DFT results

Within r2SCAN, ScRh3B2 (P-62m, No. 189) is found to have a ρ_calc of 8.28 g/cm3, a formation energy ΔE_cp relative to the most competing phases of 21 meV/atom, an atomisation energy per atom of 6.17 eV atom⁻¹ and an electronic density of states at the Fermi level N(E_F) of 0.38 per eV per atom. Within r2SCAN, YScAl2O6 (P21/m) is found to have a ρ_calc of 4.82 g/cm3, a formation energy ΔE_cp relative to the most competing phases of 40 meV/atom and an atomisation energy per atom of 6.82 eV atom⁻¹. Within r²SCAN+rVV10, olivine-type Fe2SiSe4 is found to have a ρ_calc of 5.16 g/cm3, a formation energy ΔE_cp relative to the most competing phases of 54 meV/atom and an atomisation energy per atom of 4.02 eV atom⁻¹. AgAuF8 (C2/m, No. 12) was studied in PBE, where its ρ_calc equals 4.71 g/cm3, its formation energy ΔE_cp relative to the most competing phases equals 16 meV/atom and its atomisation energy per atom equals 2.38 eV atom⁻¹. PbVO3Cl (Pnma, No. 62) was studied in r²SCAN+rVV10, where its ρ_calc equals 6.08 g/cm3, its formation energy ΔE_cp relative to the most competing phases equals -15 meV/atom and its atomisation energy per atom equals 5.12 eV atom⁻¹. Within r2SCAN, CuFe4Au3O12 (Im-3) is found to have a ρ_calc of 8.45 g/cm3, a formation energy ΔE_cp relative to the most competing phases of 121 meV/atom, an atomisation energy per atom of 4.21 eV atom⁻¹ and an electronic density of states at the Fermi level N(E_F) of 0.33 per eV per atom. Within r2SCAN, RbOH·2H2O (P4mm) is found to have a ρ_calc of 2.59 g/cm3, a formation energy ΔE_cp relative to the most competing phases of -8 meV/atom and an atomisation energy per atom of 3.55 eV atom⁻¹. Within r2SCAN, Sc3Co2Cd (P4/mmm) is found to have a ρ_calc of 5.71 g/cm3, a formation energy ΔE_cp relative to the most competing phases of -3 meV/atom, an atomisation energy per atom of 4.11 eV atom⁻¹ and an electronic density of states at the Fermi level N(E_F) of 0.45 per eV per atom. Within r²SCAN+rVV10, titanium triselenide (TiSe3) (Cmcm, No. 63) is found to have a ρ_calc of 5.16 g/cm3, a formation energy ΔE_cp relative to the most competing phases of 28 meV/atom and an atomisation energy per atom of 4.21 eV atom⁻¹. In the lab, Si (Ia-3) shows a density of 2.559 g/cm³ (Si-III (gamma), cubic, metastable, after pressure release). In the lab, Si (Fd-3m) shows a cohesive energy of 4.63 eV per atom (0 K). Within r2SCAN, BC8 silicon is found to have a ρ_calc of 2.54 g/cm3, a formation energy ΔE_cp relative to the most competing phases of 186 meV/atom, an atomisation energy per atom of 4.48 eV atom⁻¹ and an electronic density of states at the Fermi level N(E_F) of 0.04 per eV per atom. When Na3Hg (α, Na3As type, P63/mmc) is measured, the density is 3.56 g/cm³ (307 K, X-ray density from lattice parameters). Within r2SCAN, Na3Hg (Fm-3m, No. 225) is found to have a ρ_calc of 4.05 g/cm3, a formation energy ΔE_cp relative to the most competing phases of 19 meV/atom, an atomisation energy per atom of 1.05 eV atom⁻¹ and an electronic density of states at the Fermi level N(E_F) of 0.42 per eV per atom. Ti3Ni7Al5 (R3m, No. 160) was studied in PBE, where its ρ_calc equals 5.74 g/cm3, its atomisation energy per atom equals 4.98 eV atom⁻¹ and its electronic density of states at the Fermi level N(E_F) equals 0.62 per eV per atom. Within r²SCAN+D4, Li3ZnNCl2 (R3m, No. 160) is found to have a ρ_calc of 2.80 g/cm3 and a formation energy ΔE_cp relative to the most competing phases of 73 meV/atom. Measurements on Nd2SnS5 (Pbam) find a density of 5.504 g/cm³ (orthorhombic, from X-ray cell). Nd2SnS5 (Pbam, No. 55) was studied in PBE, where its ρ_calc equals 5.27 g/cm3, its formation energy ΔE_cp relative to the most competing phases equals -4 meV/atom and its electronic density of states at the Fermi level N(E_F) equals 0.02 per eV per atom. Within PBE, NaMn2F6 (C2/m, No. 12) is found to have a ρ_calc of 3.22 g/cm3, a formation energy ΔE_cp relative to the most competing phases of 28 meV/atom and an atomisation energy per atom of 4.25 eV atom⁻¹. Ba3Nb2Tc2O12 (Amm2, No. 38) was studied in r2SCAN, where its ρ_calc equals 6.29 g/cm3 and its atomisation energy per atom equals 6.17 eV atom⁻¹. Mn3FeGeAs (P4mm, No. 99) was studied in r2SCAN, where its ρ_calc equals 7.24 g/cm3, its atomisation energy per atom equals 3.64 eV atom⁻¹ and its electronic density of states at the Fermi level N(E_F) equals 0.521 per eV per atom. Within r2SCAN, Na3AgS2 (Ibam) is found to have a ρ_calc of 2.89 g/cm3 and an atomisation energy per atom of 3.03 eV atom⁻¹. CuAuO2 (P21/c, No. 14) was studied in r2SCAN, where its ρ_calc equals 9.98 g/cm3, its formation energy ΔE_cp relative to the most competing phases equals 105 meV/atom, its atomisation energy per atom equals 3.63 eV atom⁻¹ and its electronic density of states at the Fermi level N(E_F) equals 0.28 per eV per atom. Ag2HgZn (P4/mmm, No. 123) was studied in r2SCAN, where its ρ_calc equals 11.43 g/cm3, its atomisation energy per atom equals 1.90 eV atom⁻¹ and its electronic density of states at the Fermi level N(E_F) equals 0.25 per eV per atom. Within PBE, strontium orthogermanate (Sr2GeO4) (Fddd, No. 70) is found to have a ρ_calc of 4.48 g/cm3, a formation energy ΔE_cp relative to the most competing phases of -37 meV/atom and an atomisation energy per atom of 5.28 eV atom⁻¹. ZrCoInGa4 (P4/mmm) was studied in r2SCAN, where its ρ_calc equals 7.66 g/cm3, its formation energy ΔE_cp relative to the most competing phases equals 34 meV/atom, its atomisation energy per atom equals 3.79 eV atom⁻¹ and its electronic density of states at the Fermi level N(E_F) equals 0.34 per eV per atom. Within PBEsol, Zr3N (P63/mmc, No. 194) is found to have a ρ_calc of 6.79 g/cm3 and an electronic density of states at the Fermi level N(E_F) of 1.03 per eV per atom. CsNiF4 (P4/mmm, No. 123) was studied in r²SCAN+U, where its ρ_calc equals 4.78 g/cm3 and its formation energy ΔE_cp relative to the most competing phases equals 65 meV/atom. SrPd3In2 (P6mm, No. 183) was studied in r2SCAN, where its ρ_calc equals 8.29 g/cm3, its formation energy ΔE_cp relative to the most competing phases equals -49 meV/atom, its atomisation energy per atom equals 3.87 eV atom⁻¹ and its electronic density of states at the Fermi level N(E_F) equals 0.23 per eV per atom. Within PBE, LaPt2B (P6222, No. 180) (no spin) is found to have a ρ_calc of 12.49 g/cm3, an atomisation energy per atom of 6.31 eV atom⁻¹ and an electronic density of states at the Fermi level N(E_F) of 0.28 per eV per atom. Within r2SCAN, IrZnGa2 (P42/mnm, No. 136) is found to have a ρ_calc of 9.40 g/cm3, a formation energy ΔE_cp relative to the most competing phases of -38 meV/atom, an atomisation energy per atom of 4.00 eV atom⁻¹ and an electronic density of states at the Fermi level N(E_F) of 0.06 per eV per atom. Within r²SCAN+rVV10, NbReO6 (P1, No. 1) is found to have a ρ_calc of 5.95 g/cm3 and an atomisation energy per atom of 6.18 eV atom⁻¹. In experiments on BiSI (Pnma), the density is 6.87 g/cm³ (298 K, X-ray). demicheleite-(I) (BiSI) (Pnma) was studied in r²SCAN+D4, where its ρ_calc equals 6.47 g/cm3 and its formation energy ΔE_cp relative to the most competing phases equals -15 meV/atom. Within r2SCAN, HfMoSi (P-62m) is found to have a ρ_calc of 10.18 g/cm3, a formation energy ΔE_cp relative to the most competing phases of 81 meV/atom, an atomisation energy per atom of 6.21 eV atom⁻¹ and an electronic density of states at the Fermi level N(E_F) of 0.79 per eV per atom. L21 Ru2NbAl was studied in r2SCAN, where its ρ_calc equals 9.18 g/cm3, its atomisation energy per atom equals 6.40 eV atom⁻¹ and its electronic density of states at the Fermi level N(E_F) equals 0.035 per eV per atom. Within r²SCAN+rVV10, Cs2AgAu (R-3m, No. 166) is found to have a ρ_calc of 4.91 g/cm3 and an atomisation energy per atom of 2.12 eV atom⁻¹.